Calculated properties

Compound	Symmetry	Method	Result
Cd2SiO4	I4/mmm	hybrid DFT (HSE06)	conventional cell volume (14 atoms) 145.7 Å³; volume per atom 10.41 Å³
cubic K₃Ir₄Sb₄	I4̄3m	DFT (r2SCAN)	volume of the unit cell (Z = 2) 532.6 Å³
hexagonal La₃CSb	P6₃/mmc	DFT (r2SCAN)	unit cell volume 272.6 Å³; number of formula units Z 2
NiGe2	Fm-3m	AM05	volume of the conventional unit cell (Z = 4) 182.7 Å³